Calculated properties

* AlLa5Se4 in I4/m, #87: r2SCAN+rVV10 elastic constant C11 144 GPa, elastic constant C12 35.7 GPa, elastic constant C13 18.1 GPa, elastic constant C33 163 GPa, elastic constant C44 21.2 GPa, elastic constant C66 38.8 GPa
* Sn3Ni12Te in P4/mmm, #123: r2SCAN Drude plasma energy ħΩ_p 2.41 eV, root mean square (RMS) electron velocity on the Fermi surface 2.54 ×10⁵ m/s, product of resistivity and mean free path 22.8 ×10⁻¹⁶ Ω m², ħω_p,min 1.50 eV, maximum plasma frequency 2.76 eV, product of bulk resistivity and mean free path (ρ_0λ) along the optimal axis 17.2 ×10⁻¹⁶ Ω m²
* Pb4PtPd3 in Pm, #6, cell parameters taken from Pd3PtSn4: r2SCAN frequency of the lowest Γ-point optical mode (negative values denote imaginary frequencies) 51.01 cm-1
* GaZn2Rh4V in P4/mmm, #123: r2SCAN V 3d partial density of states at the Fermi level per eV per V atom 0.80, Rh 4d partial density of states at the Fermi level per eV per Rh atom 0.35, Zn 3d partial density of states at the Fermi level per eV per Zn atom 0.005, Ga 4s partial density of states at the Fermi level per eV per Ga atom 0.008, Ga 4p partial density of states at the Fermi level per eV per Ga atom 0.082